crystal & space group & theory & magnon bandwidth from linear-response theory [meV] & Weiss temperature from linear-response exchange parameters [K] & magnon velocity from linear response [km/s] \\
\hline
Ba$_{2}$CrOsO$_{6}$ & No. 187 & r²SCAN linear response & 240 & -925 & 66.0 \\
orthorhombic NaMnO$_{2}$ & - & r²SCAN linear response & 52 & -411 & 24.0 \\